DFT results

## rhombohedral BaAu12Ga6 intermetallic [R-3m, no. 166]
DFT (r2SCAN) results
cell volume V (hexagonal axes, Z = 3): 1107 Å³

## trigonal ordered K0.5Li1.5O [P-3m1, no. 164]
r2SCAN+rVV10 results
conventional cell volume: 61.56 Å³
number of atoms in the cell: 6

## tetragonal Ba6AlGaO10 (barium aluminum gallium oxide) [I-42m, no. 121]
HISS results
cell volume V: 603.7 Å³
number of formula units Z: 2

## AgMgAuO4 [Imma]
DFT (r2SCAN) results
conventional cell volume (Z = 4): 393.1 Å³